Crystal; Space group; Case; Method; Lowest optical phonon at the zone centre (negative if imaginary) [cm⁻¹]
Y4GaN5; Immm; -; HSE06 hybrid DFT; -235.0
CoPtB2; Amm2; on the lattice of CoNiB2; r2SCAN meta-GGA; 257.5
Mo₄SiC₂P; P-6m2, No. 187; -; DFT (PBEsol); 83.48
CoCaF₆; R-3m, No. 166; -; PET-OMat-S (machine-learned potential); -77.12